Simulation summary

Crystal & Space group & System & Functional & Result \\
\hline
La3 Ni2 Sn7 & #65 & - & WC & DOS near E$_F$ (about ±0.4 eV) 0.413 states/eV per atom \\
B1 Pt2 Rh4 Sc2 & #139 & $\mathrm{C_{B}}$, 1 of 4 replaced & GGA-PBEsol & DOS near E$_F$ (about ±0.4 eV) 0.610 states/eV per atom \\
Ge1 Ir1 Ni7 Si7 & #6 & $\mathrm{Zn_{Ni}}$ (site 7 of 7), 1 of 14 replaced & LDA & DOS near E$_F$ (about ±0.4 eV) 0.309 states/eV per atom \\
Ni2 Ru6 Sc3 Y1 & #160 & - & GGA-PBEsol & DOS near E$_F$ (about ±0.4 eV) 0.852 states/eV per atom; mixing enthalpy with respect to R-3m Sc$_2$Ru$_3$Ni and R-3m Y$_2$Ru$_3$Ni 6.035 meV/atom \\
TaRuCo2 & I4/mmm & - & HISS & DOS near E$_F$ (about ±0.4 eV) 0.517 states/eV per atom \\
Al1 Ca2 Zn3 & #8 & - & TASK & DOS near E$_F$ (about ±0.4 eV) 0.379 states/eV per atom \\
Al1 Cu1 Y1 & #157 & $\mathrm{Pb_{Al}}$, 1 of 9 replaced & HSE & DOS near E$_F$ (about ±0.4 eV) 0.428 states/eV per atom \\
Ca2Mg2Ag3AuZn2 & C2 & - & GGA-PBEsol & DOS near E$_F$ (about ±0.4 eV) 0.457 states/eV per atom; ω$_{max}$(Γ) of the simulation cell 249.2 cm⁻¹; mixing enthalpy with respect to I-4m2 CaMgAu$_2$Zn and I-4m2 CaMgAg$_2$Zn -1.935 meV/atom \\
Ti6AlSn & P-3m1 & 2 + 2 superlattice & r²SCAN & DOS near E$_F$ (about ±0.4 eV) 0.969 states/eV per atom \\
In4 Pd5 Pt4 & #2 & $\mathrm{Sn_{In}}$ (site 2 of 2), 1 of 8 replaced & GGA-PBEsol & DOS near E$_F$ (about ±0.4 eV) 0.450 states/eV per atom \\
Cd4 Pd1 Pt6 Y4 Zn1 & #8 & - & HSE & DOS near E$_F$ (about ±0.4 eV) 0.369 states/eV per atom \\
Cd4 Se1 Sn2 Te5 & #156 & - & r²SCAN & DOS near E$_F$ (about ±0.4 eV) 0.158 states/eV per atom \\